HfTaNb₂C₄ (I4̄m2)
functional: PET-OMAD-S (machine-learned potential)
unit cell volume (Z = 2): 180.2 Å³

PbBi (P6̄m2)
functional: PBE+D3
volume of the conventional unit cell: 63.10 Å³
number of formula units Z: 1

La8Bi7IO32 (P1)
functional: DFT (r2SCAN)
conventional cell volume (Z = 1): 715.2 Å³

wolframite-type ScTaO4 (P2/c)
functional: SevenNet-0+D3(BJ) (machine-learned potential)
volume of the unit cell (12 atoms): 141.4 Å³

CsK₂Cu₃As₂ (R3̄m)
functional: DFT (PBEsol)
unit cell volume (hexagonal axes): 600.1 Å³
number of formula units Z: 3

BaPbBr₂Cl₂ (Pc)
functional: DFT (r2SCAN)
volume of the unit cell: 361.3 Å³
number of formula units Z: 2

half-Heusler TiNiSn
functional: r2SCAN+rVV10
volume of the conventional unit cell (Z = 4): 204.0 Å³

V₅Fe (Cmmm)
functional: DFT (PBEsol)
unit cell volume (12 atoms): 147.1 Å³
volume per atom: 12.25 Å³

Au₄S₄IBr₃ (P1)
functional: optB88-vdW
volume of the unit cell: 320.3 Å³
number of formula units Z: 1
volume per atom: 26.69 Å³

As2Sb2SeSTe4 (Imm2)
functional: DFT (PBE)
unit cell volume: 561.0 Å³
number of formula units Z: 2

Ba6SnO8 (Fm-3m)
functional: DFT (PBEsol)
unit cell volume: 1240 Å³
number of atoms in the cell: 60

C5H12O4 (I-4)
functional: HSE06+D3
cell volume (Z = 2): 304.6 Å³
volume per atom: 7.252 Å³

ordered Ni₅Al₀.₅Ga₀.₅As (I4/mmm)
functional: DFT (PBEsol)
cell volume (28 atoms): 329.5 Å³

AgGa₂AsS₂ (P6₃mc)
functional: DFT (r2SCAN)
unit cell volume (Z = 6): 791.3 Å³

CSi₅ (P6̄m2)
functional: DFT (r2SCAN)
unit cell volume: 200.1 Å³
number of formula units Z: 2

HfTaN3 (P6/mmm)
functional: DFT (r2SCAN)
unit cell volume: 148.9 Å³
number of atoms in the cell: 10

Lu₂O₃ (Ia3̄)
functional: B3LYP
volume of the unit cell: 1149 Å³
number of formula units Z: 16
volume per atom: 14.36 Å³

LaMg₂ZnP₃ (P6₃/mmc)
functional: DFT (r2SCAN)
volume of the unit cell (Z = 2): 317.4 Å³

Mg4ZnS2Te3 (R3m)
functional: PET-OMat-S (machine-learned potential)
cell volume V (hexagonal axes): 860.8 Å³
number of formula units Z: 3

Lu3HfN4 (Cmmm)
functional: DFT (PBEsol)
unit cell volume (16 atoms): 199.7 Å³

NbSiBi (P4/nmm)
functional: DFT (PBEsol)
unit cell volume (6 atoms): 114.6 Å³
volume per atom: 19.10 Å³

ZrTi2CuCd2 (I4/mmm)
functional: HISS
remark: doubtful: it relaxed to a cell whose proportions differ from the given one's by over 8%
cell volume V: 453.3 Å³
number of atoms in the cell: 24

Nb2W4Mo (Fmm2)
functional: PET-OMat-S (machine-learned potential)
cell volume: 465.9 Å³
number of atoms in the cell: 28

TiV₂W (F4̄3m)
functional: DFT (r2SCAN)
volume of the unit cell (16 atoms): 239.5 Å³
volume per atom: 14.97 Å³